Calculated properties

Task: estimate the optB88-vdW result for WMoSeTe<sub>3</sub> (Pm).
Answer: unit cell volume (12 atoms) 313.2 Å³

Task: estimate the r2SCAN+rVV10 result for PbCuI3 (P-3m1).
Answer: unit cell volume 352.9 Å³ and number of formula units Z 2

Q: What does DFT (r2SCAN) give for CaV<sub>2</sub>O<sub>6</sub> (C2/m)?
A: The volume of the unit cell is 255.2 Å³, the number of atoms in the cell is 18 and the volume per atom is 14.18 Å³.

Q: What does DFT (r2SCAN) give for Ti<sub>2</sub>SnP (R3m)?
A: The volume of the unit cell (hexagonal axes) is 216.0 Å³ and the number of formula units Z is 3.

Task: estimate the DFT (r2SCAN) result for ZrNi<sub>2</sub>Ir (P4/mmm).
Answer: cell volume 55.28 Å³ and number of atoms in the cell 4

Q: What does DFT (LDA) give for CuIn<sub>4</sub>AlTe<sub>8</sub> (P-42m)?
A: The volume of the unit cell (Z = 1) is 452.8 Å³.

Task: estimate the DFT (r2SCAN) result for La<sub>2</sub>AuGe<sub>3</sub> (Imm2).
Answer: cell volume V (Z = 2) 286.9 Å³

Task: estimate the DFT (r2SCAN) result for Ba2LuIrO6 (Fm-3m).
Answer: volume of the conventional unit cell (40 atoms) 568.8 Å³ and volume per atom 14.22 Å³

Task: estimate the DFT (PBE) result for SbAsO<sub>3</sub> (F-43m).
Answer: unit cell volume (80 atoms) 1613 Å³ and volume per atom 20.16 Å³

Q: What does hybrid DFT (HSE06) give for Pd<sub>3</sub>Cd (Pm-3m)?
A: The volume of the conventional unit cell is 63.87 Å³ and the number of formula units Z is 1.

Q: What does PET-OMat-S (machine-learned potential) give for SrNiIn4 (Cmcm)?
A: The unit cell volume is 579.8 Å³ and the number of formula units Z is 4.

Task: estimate the DFT (r2SCAN) result for Co6Sn2N (Fm-3m).
Answer: conventional cell volume (36 atoms) 421.2 Å³

Task: estimate the DFT (PBEsol) result for Ac<sub>4</sub>Cu<sub>2</sub>Ag<sub>2</sub>O<sub>4</sub>SeS<sub>3</sub> (Fmm2).
Answer: unit-cell volume 1211 Å³ and number of atoms in the cell 64

Task: estimate the vdW-DF result for Pb<sub>2</sub>Cl<sub>5</sub>F (I4mm) (remark: doubtful: it relaxed to a cell whose proportions differ from the given one's by over 8%).
Answer: cell volume V (16 atoms) 609.6 Å³

Q: What does DFT (r2SCAN) give for Pb<sub>2</sub>InAlS<sub>5</sub> (Cmc2<sub>1</sub>)?
A: The volume of the unit cell (36 atoms) is 846.0 Å³ and the volume per atom is 23.50 Å³.

Task: estimate the DFT (r2SCAN) result for VMn2B4 (Immm).
Answer: volume of the conventional unit cell (Z = 2) 114.0 Å³

Task: estimate the DFT (PBEsol) result for HfNb<sub>3</sub>Ti<sub>2</sub>C<sub>6</sub> (C2/m).
Answer: unit cell volume 260.9 Å³, number of formula units Z 2 and volume per atom 10.87 Å³

Task: estimate the DFT (PBE) result for CSi<sub>4</sub> (C2/m).
Answer: unit-cell volume 289.3 Å³ and number of formula units Z 4

Q: What does DFT (r2SCAN) give for Hf<sub>3</sub>Zr<sub>2</sub>RuSn<sub>3</sub> (P6<sub>3</sub>/mcm)?
A: The cell volume V is 381.8 Å³ and the number of atoms in the cell is 18.

Q: What does PET-MAD-S 1.6+D3(BJ) (machine-learned potential) give for MgCsBr3 (P6_3/mmc)?
A: The unit cell volume is 319.4 Å³ and the number of formula units Z is 2.

Q: What does r2SCAN+rVV10 give for Hf2Ni (I4/mcm)?
A: The cell volume is 210.1 Å³ and the number of formula units Z is 4.

Task: estimate the r2SCAN+rVV10 result for KNa<sub>2</sub>AsS<sub>4</sub> (I-42m).
Answer: cell volume V 405.4 Å³ and number of atoms in the cell 16

Q: What does DFT (r2SCAN) give for CsGdSeS (P2/m)?
A: The unit-cell volume (8 atoms) is 253.2 Å³.

Task: estimate the r2SCAN+rVV10 result for Cu<sub>3</sub>As<sub>2</sub> (C2/m).
Answer: conventional cell volume (40 atoms) 618.4 Å³

Task: estimate the hybrid DFT (HSE06) result for SrGaP (P4/nmm).
Answer: unit-cell volume (6 atoms) 164.6 Å³

Task: estimate the DFT (r2SCAN) result for Nb<sub>2</sub>VN<sub>3</sub> (P-6m2).
Answer: cell volume 60.76 Å³, number of atoms in the cell 6 and volume per atom 10.13 Å³

Task: estimate the PET-MAD-S 1.6 (machine-learned potential) result for Nb<sub>2</sub>IrPd (P4/mmm).
Answer: unit cell volume 64.32 Å³ and number of atoms in the cell 4

Q: What does DFT (LDA) give for InGe (I-4m2)?
A: The unit cell volume is 86.41 Å³ and the number of atoms in the cell is 4.

Q: What does r2SCAN+rVV10 give for TaNi<sub>3</sub> (Pm-3n)?
A: The unit-cell volume is 97.02 Å³ and the number of formula units Z is 2.

Task: estimate the SG4 result for ScMn<sub>2</sub>C<sub>2</sub> (Fddd).
Answer: volume of the conventional unit cell 417.2 Å³, number of atoms in the cell 40 and volume per atom 10.43 Å³

Task: estimate the hybrid DFT (HSE06) result for B2 MgSc (Pm-3m).
Answer: volume of the unit cell (Z = 1) 46.57 Å³

Q: What does RPBE give for anatase-type ZrO<sub>2</sub> (I4<sub>1</sub>/amd)?
A: The volume of the conventional unit cell is 176.9 Å³ and the number of atoms in the cell is 12.